1. LaSi₂TaO₈ [#119], (100) slab, 6.9 Å film: PBEsol surface ionisation energy 7.2 eV
2. Co2Si-type distrontium germanide: r2SCAN+rVV10 conduction-band effective mass 0.29 m₀